First-principles data

Q: What does r2SCAN give for the Au-In-Sn compound AuInSn in F-43m?
A: The formation energy is -0.19 eV per atom.